WO5Te in Cc; r2SCAN meta-GGA; binding energy of the electron polaron: 237 meV; α_h: 2.46; E_bind of the hole polaron: 188 meV; average LO phonon energy: 74 meV